cubic CaY2O4 [Fd-3m] by r²SCAN → magnetic moment per formula unit 0.00 μB